At the r2SCAN meta-GGA level, monoclinic La-Pt-Ag-Zn compound La<sub>2</sub>PtAgZn (space group P2<sub>1</sub>/m, No. 11) shows a nearest neighbours (Pt–Zn) of 2.56 Å, a nearest neighbours (Ag–Zn) of 2.75 Å and a nearest neighbours (La–Pt) of 3.00 Å.
According to r2SCAN meta-GGA, hexagonal Zr-Ni-Ir-Al compound Zr<sub>3</sub>Ni<sub>2</sub>IrAl<sub>3</sub> (space group P-62m, No. 189) has a nearest neighbours (Ir–Al) of 2.54 Å, a nearest neighbours (Ni–Al) of 2.58 Å and a nearest neighbours (Zr–Ni) of 2.76 Å.
According to r2SCAN+rVV10, Bi2TeS2 (space group R3m) has a nearest neighbours (Bi–S) of 2.76 Å and a nearest neighbours (Bi–Te) of 3.00 Å.
According to r2SCAN meta-GGA, tetragonal Ca-Mg-Pd compound Ca<sub>2</sub>MgPd (space group P4/mmm, No. 123) has a nearest neighbours (Ca–Pd) of 3.05 Å and a nearest neighbours (Ca–Mg) of 3.49 Å.